DFT results

BaY2Zn6 [P6/mmm]; r2SCAN; 400–700 nm absorption cross section per volume of a sphere in water in the small-particle limit 27 μm²/μm³; 700–1350 nm absorption cross section per volume of a sphere in water in the small-particle limit 5.1 μm²/μm³
Ca$_4$Au$_5$Zn$_3$ [Pm, No. 6]; r2SCAN; electronic density of states at the Fermi level N(E$_F$) 0.49 per eV per atom
LiIO3 [Pna21], (110) surface, ending in LiO over Li, from the bulk band edges; r2SCAN; E$_{vac}$ − E$_{VBM}$ 7.05 eV
Sr$_3$La$_2$Pt$_4$Zn$_2$ [P$\bar{3}$m1, No. 164]; r2SCAN+rVV10; ρλ product along the least favorable axis 45.1 ×10⁻¹⁶ Ω m²
Sc$_8$Te [P$\bar{6}$2m, No. 189]; r2SCAN; unit-cell edge length a 8.475 angstrom; cell length c 3.539 angstrom
LaCoPN [P4/nmm]; r2SCAN + spin-orbit coupling; total spin magnetisation (μ₀M_spin) 0.11 T
AlN, Ca$_\text{Al}$–V$_\text{Al}$ complex; HSE06 (remark: Ca_Al–v_Al(+1) can rearrange into a lower defect; the host may rearrange around Ca_Al–v_Al(+1); the host may rearrange around Ca_Al–v_Al(0); Ca_Al–v_Al can rearrange into a lower defect); charge-state transition level (1+/0) referenced to the VBM 1.38 eV; charge-state transition level (1+/0) under the CBM 4.22 eV
Rh$_2$CoNi [C2/m, No. 12]; SevenNet-l3i5 (machine-learned potential); wavenumber of the lowest-lying optical phonon at the Brillouin zone centre (negative if imaginary) 80.28 1/cm
CaAl$_{12}$ [I4/mmm, No. 139]; r2SCAN; NN Al–Al separation 2.67 angstrom; shortest Ca–Al bond length 3.29 angstrom
bismoclite (BiOCl); HSE06+D3; calculated bandgap 3.61 eV [observed: band gap = 3.19 eV (indirect)]
amorphous Hf41Al39Si20 oxynitride with 45% N; r2SCAN+rVV10 (remark: a learned potential made the glass); mass per unit volume 6.404 g/cm³; Young's modulus E 171.580 GPa; mean cation coordination number 5.008; average bond distance 1.969 angstrom; per-atom formation energy -2.456 eV per atom
TiTa$_4$S$_8$ [P6$_3$/mmc, No. 194]; r2SCAN; heat of formation -1.38 eV per atom
C$_4$H$_4$KN$_3$O$_5$ [P2$_1$/c, No. 14]; r2SCAN+rVV10; electron mass 2° off the a-axis 1.9 m_e; electron effective mass in a direction tilted 2 degrees from the perpendicular to the ab plane 7.5 m_e; electron effective mass along the b axis 20 m_e
Mo$_2$GaC MAX phase [P6$_3$/mmc, No. 194]; PBEsol; wavenumber of the lowest-lying optical phonon at the Brillouin zone centre (negative if imaginary) 80.83 1/cm
Co$_5$Ni$_2$Ga [Amm2, No. 38]; r2SCAN; local magnetic moment on Ga -0.05 μB
I [Immm, No. 71]; r2SCAN+rVV10; elastic stiffness constant C$_{11}$ 173 GPa; elastic stiffness constant C$_{12}$ 19.1 GPa; elastic stiffness constant C$_{13}$ -0.4 GPa; elastic stiffness constant C$_{22}$ 27.5 GPa; elastic stiffness constant C$_{23}$ 3.6 GPa; elastic stiffness constant C$_{33}$ 18.9 GPa
TlFeMo$_2$O$_8$ [Pnma, No. 62]; r2SCAN+U; bulk modulus 28 GPa
Ag$_2$In$_2$Te$_3$S [C2, No. 5], electron transport; r2SCAN + spin-orbit coupling (remark: The undoped crystal's own electrons and holes change the coefficient by 10 μV/K or more up to 10¹⁸ per cm³ at 900 K, and the second set's often at heavier doping and lower temperature too. Those values hang on the gap, and on giving electrons and holes the same relaxation time. r2SCAN usually makes a gap too narrow. HSE06 gives these bands a gap of 0.94 eV); (PF/τ)_max (300 K) 1.1 ×10¹⁰ W/(m K² s); (PF/τ)_max (600 K) 2.9 ×10¹⁰ W/(m K² s); (PF/τ)_max (900 K) 5.9 ×10¹⁰ W/(m K² s)
CaAuGa$_2$ [Cmcm, No. 63]; r2SCAN; plasma frequency 4.97 eV; v$_F$,rms 8.31 ×10⁵ m/s; resistivity–mean free path product (ρλ) 17.3 ×10⁻¹⁶ Ω m²; lowest Drude plasma frequency 4.62 eV; largest principal plasma frequency 5.33 eV; ρ × λ (best axis) 14.3 ×10⁻¹⁶ Ω m²
InHfTe2 [R3m]; r2SCAN+rVV10; ε$_1$ at 633 nm 1.9; imaginary part of the dielectric constant at a wavelength of 633 nm 9.7
MgPdPt$_4$As [P4/mmm, No. 123]; r2SCAN; number of 4d electrons per palladium atom in filled states 9.4; occupied Pd 4d band centre relative to E$_F$ -2.65 eV; number of 5d electrons per platinum atom in filled states 9.0; occupied Pt 5d band centre relative to E$_F$ -3.11 eV; number of 4s electrons per arsenic atom in filled states 1.6; occupied As 4s band centre relative to E$_F$ -12.52 eV
Si→Ge substitution at the ScSi(010)/Si(001) junction interface, 0.42 × 10¹⁴ atoms per square centimeter; r2SCAN (remark: the Fermi level reaches a band edge; an idealized interface; this method failed its lab check); electron Schottky barrier height shift, doped minus undoped 0.00 eV
Y$_6$PdSi$_2$ [P$\bar{6}$2m, No. 189]; r2SCAN; dip position in the reflection spectrum 560 nm; R at the reflectance dip 39 %
La3InSn4 [Fmm2]; r2SCAN (remark: metallic, and in good metals electrons carry most of the heat); bulk modulus divided by modulus of rigidity 1.51; longitudinal sound velocity v$_L$ 3.88 km/s; transverse elastic wave velocity v$_t$ 2.30 km/s; mean sound velocity v$_m$ 2.54 km/s; Debye temperature T$_D$ 245 K; κ$_{min}$ 0.49 W m⁻¹ K⁻¹